{"formula": "Hf₄BC₃", "sg": "Pm-3m", "xc": "BLYP", "conventional cell volume (8 atoms) [Å³]": 106.8}
{"formula": "TiB₃₁CN₃₁", "sg": "R3m", "xc": "r2SCAN meta-GGA", "conventional cell volume (hexagonal axes, Z = 3) [Å³]": 1167}
{"formula": "ZrNiAuAl", "sg": "P-6m2", "xc": "r2SCAN meta-GGA", "conventional cell volume [Å³]": 131.4, "number of formula units Z": 2}
{"formula": "SrNa₂S₂", "sg": "I4/mmm", "xc": "DFT (PBEsol)", "conventional cell volume [Å³]": 224.8, "number of atoms in the cell": 10}
{"formula": "ordered Ba₀.₅Sr₀.₅HfO₃", "sg": "P4/mmm", "xc": "DFT (PBEsol)", "conventional cell volume [Å³]": 140.7, "number of atoms in the cell": 10}
{"formula": "CdBi2O6", "sg": "P-31m", "xc": "DFT (PBEsol)", "conventional cell volume [Å³]": 127.3, "number of formula units Z": 1, "volume per atom [Å³]": 14.15}
{"formula": "IrRhAl₂", "sg": "Cmme", "xc": "PET-OMAD-S (machine-learned potential)", "conventional cell volume (16 atoms) [Å³]": 219.7}
{"formula": "GeBiSb₃Te₇", "sg": "P3m1", "xc": "rev-vdW-DF2", "conventional cell volume (Z = 1) [Å³]": 384.4, "volume per atom [Å³]": 32.04}
{"formula": "InB₂N₂As", "sg": "Fmm2", "xc": "r²SCAN+rVV10", "conventional cell volume [Å³]": 321.6, "number of atoms in the cell": 24}
{"formula": "Ta₂NbWAg₂", "sg": "Cmmm", "xc": "HSE12s", "conventional cell volume [Å³]": 211.3, "number of formula units Z": 2}
{"formula": "TiWO₅", "sg": "I4mm", "xc": "r²SCAN+D3(BJ)", "conventional cell volume [Å³]": 240.9, "number of formula units Z": 2}
{"formula": "YSc₂N₃", "sg": "Cmcm", "xc": "r2SCAN meta-GGA", "conventional cell volume (Z = 4) [Å³]": 351.3, "volume per atom [Å³]": 14.64}